Calculated properties

SrNb2Se4 in Pbcm, (010) surface by r2SCAN+rVV10 -> work function 1.6 eV
Ta$_2$PtAl$_3$ in #194, (10$\bar{1}$0)-oriented surface, 8.9 Å thick by SOGGA -> work function 4.0 eV